Computed values

[DFT (r2SCAN)] Ba3Sc2Cr2As2O5 (I4/mmm): volume of the conventional unit cell (28 atoms) = 502.6 Å³
[AM05] cubic Ag3TaSe4 (P-43m, no. 215): volume of the conventional unit cell = 232.1 Å³, number of atoms in the cell = 8
[r2SCAN+rVV10] tetragonal YAg16Ga8Al7Te32 (I-4, no. 82): unit cell volume (128 atoms) = 3921 Å³
[MACE-MPA-0 (machine-learned potential)] orthorhombic Al3W3Mo2 (Cmm2, no. 35): volume of the conventional unit cell (Z = 2) = 249.4 Å³
[DFT (r2SCAN)] tetragonal Tl2Ba2CuO6: unit cell volume = 351.2 Å³, number of formula units Z = 2, volume per atom = 15.96 Å³
[DFT (PBE)] cubic perovskite AlBiO3: unit cell volume (5 atoms) = 54.52 Å³, volume per atom = 10.90 Å³
[DFT-LDA] SrCu2Se2 (P-3m1): cell volume V = 98.58 Å³, number of atoms in the cell = 5
[DFT (r2SCAN)] Pb8Se3STe4 (I4/mmm): conventional cell volume = 1024 Å³, number of atoms in the cell = 32, volume per atom = 32.01 Å³
[PET-OMat-S (machine-learned potential)] monoclinic WNiPt3 (Cm, no. 8): conventional cell volume = 146.6 Å³, number of atoms in the cell = 10
[PET-OMAD-S (machine-learned potential)] ZrSnS2Se2 (Imm2): cell volume V (24 atoms) = 585.3 Å³, volume per atom = 24.39 Å³
[DFT (PBEsol)] CaCd5P4 (P-3m1): unit-cell volume = 212.6 Å³, number of formula units Z = 1
[DFT (PBE)] HfSnSe4 (I41/a): unit cell volume = 606.1 Å³, number of atoms in the cell = 24, volume per atom = 25.25 Å³
[DFT (PBEsol)] hexagonal Au5Ag (P-6m2, no. 187): cell volume V (Z = 1) = 101.7 Å³
[SevenNet-0 (machine-learned potential)] orthorhombic FeCoPtNi (Pmmm, no. 47): unit-cell volume (4 atoms) = 49.55 Å³
[DFT-LDA] cubic Pb3HgTe4 (P-43m, no. 215): unit-cell volume = 343.5 Å³, number of formula units Z = 1
[LAK] body-centered cubic W: conventional cell volume = 32.30 Å³, number of atoms in the cell = 2
[DFT (r2SCAN)] monoclinic Pt10InSn (C2/m, no. 12): cell volume V = 382.6 Å³, number of formula units Z = 2
[r2SCANh] rhombohedral Ra2AcNbO6 (R3, no. 146): unit cell volume (hexagonal axes) = 536.1 Å³, number of formula units Z = 3
[DFT (PBEsol)] trigonal ordered Mg0.5Cd0.5S0.5Te0.5 (P3m1, no. 156): volume of the unit cell = 113.9 Å³, number of atoms in the cell = 4
[DFT (r2SCAN)] tetragonal Mg4NbPd5 (P4/mmm, no. 123): unit-cell volume (Z = 1) = 157.3 Å³, volume per atom = 15.73 Å³
[PET-MAD-S 1.6 (machine-learned potential)] monoclinic Ag3In (Cm, no. 8): conventional cell volume (Z = 6) = 450.6 Å³
[SOGGA] cubic YRhCd4 (F-43m, no. 216): unit cell volume = 469.0 Å³, number of formula units Z = 4
[PET-OMat-S (machine-learned potential)] tetragonal Ca2TiMnO6 (P4/mmm, no. 123) (remark: not the ground state): volume of the conventional unit cell = 113.7 Å³, number of atoms in the cell = 10
[DFT (PBEsol)] rhombohedral MgInAlO4 (R3m, no. 160): unit cell volume (hexagonal axes) = 234.6 Å³, number of atoms in the cell = 21
[SevenNet-l3i5 (machine-learned potential)] trigonal SrRuIrSe6 (P312, no. 149): cell volume = 218.3 Å³, number of formula units Z = 1
[DFT (r2SCAN)] Ti3Co4Ag (C2/m): conventional cell volume (Z = 2) = 205.3 Å³
[DFT (r2SCAN)] η-MgZn2 (P63/mmc): cell volume (Z = 4) = 192.1 Å³
[DFT (r2SCAN)] Pt5AuS8 (F-43m): unit-cell volume (56 atoms) = 1035 Å³
[optB88-vdW] RuGeSi (P-62m): unit cell volume = 136.6 Å³, number of formula units Z = 3
[DFT (r2SCAN)] orthorhombic CuAlSTe (Pmm2, no. 25): unit cell volume (4 atoms) = 89.92 Å³
[DFT (r2SCAN)] Li4Si2SeS5 (Cm): unit cell volume = 486.6 Å³, number of formula units Z = 2
[HSE06+D3] rhombohedral CdGaPS (R3m, no. 160): unit-cell volume (hexagonal axes) = 261.6 Å³, number of atoms in the cell = 12